First-principles data

calcium-ferrite-type CaGa2O4 [Pnma, No. 62], valence-band holes by r2SCAN + SOC -> S (900 K, doping 1e+18 cm⁻³) 883 μV K⁻¹, S (900 K, doping 1e+19 cm⁻³) 685 μV K⁻¹, S (900 K, doping 1e+20 cm⁻³) 487 μV K⁻¹, S (900 K, doping 1e+21 cm⁻³) 291 μV K⁻¹
PbZrO3 [Pba2], electrons by r2SCAN + SOC -> S (900 K, doping 1e+18 cm⁻³) -626 μV K⁻¹, S (900 K, doping 1e+19 cm⁻³) -428 μV K⁻¹, S (900 K, doping 1e+20 cm⁻³) -236 μV K⁻¹, S (900 K, doping 1e+21 cm⁻³) -78 μV K⁻¹
Sc2MoO6 [P4_2/mnm, No. 136], conduction electrons by r2SCAN + SOC -> S (900 K, doping 1e+18 cm⁻³) -822 μV K⁻¹, S (900 K, doping 1e+19 cm⁻³) -624 μV K⁻¹, S (900 K, doping 1e+20 cm⁻³) -426 μV K⁻¹, S (900 K, doping 1e+21 cm⁻³) -233 μV K⁻¹
bismuth orthoborate [P2_1/c, No. 14], valence-band holes by HSE06 + SOC -> S (900 K, doping 1e+18 cm⁻³) 672 μV K⁻¹, S (900 K, doping 1e+19 cm⁻³) 474 μV K⁻¹, S (900 K, doping 1e+20 cm⁻³) 281 μV K⁻¹, S (900 K, doping 1e+21 cm⁻³) 120 μV K⁻¹
cubic double perovskite Sr2MgTeO6 [Fm-3m, No. 225], conduction electrons by HSE06 + SOC -> S (900 K, doping 1e+18 cm⁻³) -514 μV K⁻¹, S (900 K, doping 1e+19 cm⁻³) -318 μV K⁻¹, S (900 K, doping 1e+20 cm⁻³) -140 μV K⁻¹
PbP7 [P2_1/c, No. 14], valence-band holes by HSE06 + SOC -> S (900 K, doping 1e+18 cm⁻³) 608 μV K⁻¹, S (900 K, doping 1e+19 cm⁻³) 415 μV K⁻¹, S (900 K, doping 1e+20 cm⁻³) 224 μV K⁻¹, S (900 K, doping 1e+21 cm⁻³) 55 μV K⁻¹
TbMoO4Cl [C2/m], holes by r2SCAN + SOC -> S (900 K, doping 1e+18 cm⁻³) 765 μV K⁻¹, S (900 K, doping 1e+19 cm⁻³) 566 μV K⁻¹, S (900 K, doping 1e+20 cm⁻³) 367 μV K⁻¹, S (900 K, doping 1e+21 cm⁻³) 160 μV K⁻¹
Ba2SeS [R-3m, No. 166], valence-band holes by r2SCAN + SOC -> S (900 K, doping 1e+18 cm⁻³) 772 μV K⁻¹, S (900 K, doping 1e+19 cm⁻³) 573 μV K⁻¹, S (900 K, doping 1e+20 cm⁻³) 378 μV K⁻¹, S (900 K, doping 1e+21 cm⁻³) 196 μV K⁻¹
wurtzstannite copper zinc germanium sulfide, valence-band holes by r2SCAN + SOC (remark: The undoped crystal's own electrons and holes change the coefficient by 10 μV/K or more up to 10¹⁸ per cm³ at 900 K, and the second set's often at heavier doping and lower temperature too. Those values hang on the gap, and on giving electrons and holes the same relaxation time. r2SCAN usually makes a gap too narrow. HSE06 gives these bands a gap of 1.77 eV) -> S (900 K, doping 1e+18 cm⁻³) 481 μV K⁻¹, S (900 K, doping 1e+19 cm⁻³) 502 μV K⁻¹, S (900 K, doping 1e+20 cm⁻³) 313 μV K⁻¹, S (900 K, doping 1e+21 cm⁻³) 155 μV K⁻¹
Bi6Ti3TeO18 [P1, No. 1], conduction electrons by r2SCAN + SOC -> S (900 K, doping 1e+18 cm⁻³) -684 μV K⁻¹, S (900 K, doping 1e+19 cm⁻³) -486 μV K⁻¹, S (900 K, doping 1e+20 cm⁻³) -289 μV K⁻¹, S (900 K, doping 1e+21 cm⁻³) -102 μV K⁻¹
BaMgBiF [P4/nmm], electrons by r2SCAN + SOC (remark: The undoped crystal's own electrons and holes change the coefficient by 10 μV/K or more up to 10¹⁸ per cm³ at 900 K, and the second set's often at heavier doping and lower temperature too. Those values hang on the gap, and on giving electrons and holes the same relaxation time. r2SCAN usually makes a gap too narrow. HSE06 gives these bands a gap of 0.90 eV) -> S (900 K, doping 1e+18 cm⁻³) -456 μV K⁻¹, S (900 K, doping 1e+19 cm⁻³) -370 μV K⁻¹, S (900 K, doping 1e+20 cm⁻³) -203 μV K⁻¹, S (900 K, doping 1e+21 cm⁻³) -100 μV K⁻¹
Ta2PdSe2S4 [C2/m, No. 12], conduction electrons by HSE06 + SOC -> S (900 K, doping 1e+19 cm⁻³) -7 μV K⁻¹, S (900 K, doping 1e+20 cm⁻³) -15 μV K⁻¹, S (900 K, doping 1e+21 cm⁻³) -46 μV K⁻¹